MoAl$_2$GaTe$_6$ [C2/m] was studied in r²SCAN+rVV10, where its unit cell volume (Z = 4) equals 1225 Å³. Sn$_3$SrSe$_4$ [Cmmm] was studied in DFT-r2SCAN, where its unit cell volume (16 atoms) equals 454.9 Å³. Within DFT (LDA), In$_3$Al$_2$As$_2$Bi$_3$ [Imm2] is found to have a unit cell volume of 609.6 Å³, a number of atoms in the cell of 20 and a volume per atom of 30.48 Å³. Within SCAN, alpha-As$_2$Te$_3$ is found to have a unit cell volume (Z = 4) of 592.2 Å³ and a volume per atom of 29.61 Å³. Pd$_2$PtCo [Pmm2] was studied in MACE-MPA-0 (machine-learned potential), where its unit cell volume (Z = 1) equals 58.13 Å³. AgYTe$_2$ [P-42$_1$m] was studied in DFT-r2SCAN, where its unit cell volume equals 239.6 Å³ and its number of atoms in the cell equals 8. Within r²SCAN+rVV10, Au$_5$Sr [P6/mmm] is found to have a unit cell volume (Z = 1) of 125.5 Å³ and a volume per atom of 20.92 Å³. YScSi$_2$O$_7$ [C2] was studied in MS2, where its unit cell volume equals 268.5 Å³, its number of formula units Z equals 2 and its volume per atom equals 12.21 Å³. Within DFT-r2SCAN, La$_2$Si$_2$O$_7$ [P-1] is found to have a unit cell volume of 301.4 Å³ and a number of formula units Z of 2. Ti$_5$B$_2$Si [I4/mcm] was studied in DFT (LDA), where its unit cell volume equals 407.8 Å³, its number of formula units Z equals 4 and its volume per atom equals 12.74 Å³. TiLu$_2$O$_5$ [Cmcm] was studied in PET-OMat-S (machine-learned potential), where its unit cell volume (Z = 4) equals 447.7 Å³. Cd$_3$Au$_2$Y$_3$ [P-62m] was studied in DFT-r2SCAN, where its unit cell volume (Z = 1) equals 192.3 Å³ and its volume per atom equals 24.03 Å³. Rh$_2$Mg$_2$B [Cmmm] was studied in DFT-r2SCAN, where its unit cell volume (10 atoms) equals 142.4 Å³ and its volume per atom equals 14.24 Å³. Within r²SCANh, double perovskite CaBa$_2$TeO$_6$ is found to have a unit cell volume of 590.4 Å³, a number of formula units Z of 4 and a volume per atom of 14.76 Å³. Within DFT-PBE, PtIrGeSi [P2$_1$/m] is found to have a unit cell volume (Z = 2) of 125.7 Å³. CaYbH2Cl2 [P4mm] was studied in DFT-r2SCAN, where its unit cell volume equals 98.52 Å³ and its number of formula units Z equals 1. Within r²SCAN+SOC, Na2TiCl6 [P-3m1] is found to have a unit cell volume of 238.3 Å³ and a number of atoms in the cell of 9. Within DFT-PBEsol, Ni$_6$TiSi [P4/mmm] is found to have a unit cell volume (8 atoms) of 86.48 Å³ and a volume per atom of 10.81 Å³. Within r²SCAN+D3(BJ), AsOF [P21] is found to have a unit cell volume (Z = 2) of 98.84 Å³ and a volume per atom of 16.47 Å³. Within PET-OMat-S (machine-learned potential), YbSbO4 [I41/amd] is found to have a unit cell volume (Z = 4) of 347.3 Å³. Within rVV10, SnZrS$_2$Se$_2$ [C2/m] is found to have a unit cell volume of 303.1 Å³ and a number of formula units Z of 2. Within DFT-PBEsol, ZrOS [P2$_1$3] is found to have a unit cell volume (Z = 4) of 183.2 Å³. AuCNS [C2/c] was studied in DFT-HSE06, where its unit cell volume (Z = 8) equals 747.8 Å³ and its volume per atom equals 23.37 Å³. CuAgCo$_2$ [R3m] was studied in SevenNet-0 (machine-learned potential), where its unit cell volume (hexagonal axes) equals 155.6 Å³, its number of formula units Z equals 3 and its volume per atom equals 12.97 Å³. Ga$_2$B$_3$P$_5$ [Cm] was studied in DFT-PBEsol, where its unit cell volume (20 atoms) equals 290.6 Å³. monoclinic Ga$_2$Se$_3$ was studied in DFT (LDA), where its unit cell volume (Z = 4) equals 469.7 Å³. Within GFN1-xTB (tight binding), Ga$_5$InP$_6$ [Pmm2] is found to have a unit cell volume of 274.7 Å³ and a number of atoms in the cell of 12. Pt3TeSe5 [P3m1] was studied in rev-vdW-DF2, where its unit cell volume equals 191.4 Å³ and its number of formula units Z equals 1. Within DFT (LDA), Al$_2$NAs [P3m1] is found to have a unit cell volume of 62.06 Å³, a number of formula units Z of 1 and a volume per atom of 15.51 Å³. Within DFT (LDA), Al$_4$Pt$_2$Mn [R-3m] is found to have a unit cell volume (hexagonal axes, 21 atoms) of 303.0 Å³. Within DFT-r2SCAN, Sc$_2$Sr$_3$Si$_3$O$_{12}$ [Ia-3d] is found to have a unit cell volume of 1976 Å³ and a number of atoms in the cell of 160. Within r²SCAN+rVV10, ScBa$_2$S$_3$ [C2/m] is found to have a unit cell volume of 629.8 Å³, a number of formula units Z of 4 and a volume per atom of 26.24 Å³.